DFT results

- amorphous Pd80Si20: DFT (r2SCAN) (remark: a learned potential made the glass) phonon entropy S_ph (T = 300 K) 4.33 k_B per atom, energy of zero-point motion 30.5 meV atom⁻¹
- amorphous Hf21.9Al16.5O48.1N13.6: r2SCAN+rVV10 (remark: a learned potential made the glass) phonon entropy S_ph (T = 300 K) 2.12 k_B per atom, energy of zero-point motion 76.9 meV atom⁻¹
- amorphous Pb-doped TiO2 (12 cation % Pb): r2SCAN+rVV10 (remark: a learned potential made the glass) phonon entropy S_ph (T = 300 K) 2.26 k_B per atom, energy of zero-point motion 71.5 meV atom⁻¹
- amorphous Pb45Nb27Hf20Bi8 oxide: r2SCAN+rVV10 (remark: a learned potential made the glass) phonon entropy S_ph (T = 300 K) 3.19 k_B per atom, energy of zero-point motion 56.7 meV atom⁻¹
- amorphous Si77Y18B5 oxynitride with 43% N: r2SCAN+rVV10 (remark: a learned potential made the glass) phonon entropy S_ph (T = 300 K) 1.61 k_B per atom, energy of zero-point motion 102 meV atom⁻¹
- amorphous gallium-germanium-selenium (13 at.% Ga, 25 at.% Ge and 62 at.% Se): r2SCAN+rVV10 (remark: a learned potential made the glass) phonon entropy S_ph (T = 300 K) 4.67 k_B per atom, energy of zero-point motion 28.3 meV atom⁻¹
- amorphous arsenic-antimony-selenium (11 at.% As, 50 at.% Sb and 39 at.% Se): r2SCAN+rVV10 (remark: a learned potential made the glass) phonon entropy S_ph (T = 300 K) 5.42 k_B per atom, energy of zero-point motion 21.4 meV atom⁻¹
- amorphous La-doped SiO2 (24 cation % La): r2SCAN+rVV10 (remark: a learned potential made the glass) phonon entropy S_ph (T = 300 K) 2.03 k_B per atom, energy of zero-point motion 93.3 meV atom⁻¹
- amorphous Ni5Ta2B3: DFT (r2SCAN) (remark: a learned potential made the glass) phonon entropy S_ph (T = 300 K) 3.02 k_B per atom, energy of zero-point motion 52.8 meV atom⁻¹
- amorphous (Ti0.64Si0.36)O2: r2SCAN+rVV10 (remark: a learned potential made the glass) phonon entropy S_ph (T = 300 K) 1.92 k_B per atom, energy of zero-point motion 85.8 meV atom⁻¹
- amorphous indium-germanium-tellurium (12 at.% In, 17 at.% Ge and 71 at.% Te): r2SCAN+rVV10 (remark: a learned potential made the glass) phonon entropy S_ph (T = 300 K) 5.83 k_B per atom, energy of zero-point motion 18.8 meV atom⁻¹
- amorphous (Si0.81Zr0.19)O2: r2SCAN+rVV10 (remark: a learned potential made the glass) phonon entropy S_ph (T = 300 K) 1.85 k_B per atom, energy of zero-point motion 97.5 meV atom⁻¹
- amorphous iron-cobalt-boron (69 at.% Fe, 14 at.% Co and 17 at.% B): DFT (r2SCAN) (remark: a learned potential made the glass) phonon entropy S_ph (T = 300 K) 3.09 k_B per atom, energy of zero-point motion 46.5 meV atom⁻¹
- amorphous Si0.58Al0.33Sr0.09OxNy (N/(N+O) = 0.5): r2SCAN+rVV10 (remark: a learned potential made the glass) phonon entropy S_ph (T = 300 K) 1.56 k_B per atom, energy of zero-point motion 99.3 meV atom⁻¹
- amorphous Si-K-P-O (cation ratio Si:K:P = 55:30:15): r2SCAN+rVV10 (remark: a learned potential made the glass) phonon entropy S_ph (T = 300 K) 2.19 k_B per atom, energy of zero-point motion 92.9 meV atom⁻¹
- amorphous silicon-arsenic-selenium (37 at.% Si, 33 at.% As and 30 at.% Se): r2SCAN+rVV10 (remark: a learned potential made the glass) phonon entropy S_ph (T = 300 K) 3.82 k_B per atom, energy of zero-point motion 40.5 meV atom⁻¹
- amorphous silver-silicon-sulfur (20 at.% Ag, 24 at.% Si and 56 at.% S): r2SCAN+rVV10 (remark: a learned potential made the glass) phonon entropy S_ph (T = 300 K) 3.73 k_B per atom, energy of zero-point motion 46.2 meV atom⁻¹
- amorphous Si0.263C0.442N0.295:H (5 at.% H, 2.903 g/cc): r2SCAN+rVV10 (remark: a learned potential made the glass; the alloy has partly unmixed) phonon entropy S_ph (T = 300 K) 0.933 k_B per atom, energy of zero-point motion 141 meV atom⁻¹
- amorphous iron-boron (84 at.% Fe and 16 at.% B): DFT (r2SCAN) (remark: a learned potential made the glass) phonon entropy S_ph (T = 300 K) 3.10 k_B per atom, energy of zero-point motion 46.4 meV atom⁻¹
- amorphous Hf57Al43 oxide: r2SCAN+rVV10 (remark: a learned potential made the glass) phonon entropy S_ph (T = 300 K) 2.09 k_B per atom, energy of zero-point motion 76.8 meV atom⁻¹
- amorphous Hf41Ta37Ge22 oxide: r2SCAN+rVV10 (remark: a learned potential made the glass) phonon entropy S_ph (T = 300 K) 2.41 k_B per atom, energy of zero-point motion 71.8 meV atom⁻¹
- amorphous Al35.3Sc6.2O50.9N7.6: r2SCAN+rVV10 (remark: a learned potential made the glass) phonon entropy S_ph (T = 300 K) 1.62 k_B per atom, energy of zero-point motion 88.5 meV atom⁻¹
- amorphous Si95B5 oxynitride with 80% N: r2SCAN+rVV10 (remark: a learned potential made the glass) phonon entropy S_ph (T = 300 K) 1.24 k_B per atom, energy of zero-point motion 112 meV atom⁻¹
- amorphous IGTO (Sn:In:Ga = 72:23:5): r2SCAN+rVV10 (remark: a learned potential made the glass) phonon entropy S_ph (T = 300 K) 2.42 k_B per atom, energy of zero-point motion 67.4 meV atom⁻¹